DFT results

PBEsol run on Ta5AgIn4 in No. 123, under 4 GPa finished: refractive index at 193 nm = 1.963, 193 nm extinction coefficient = 2.623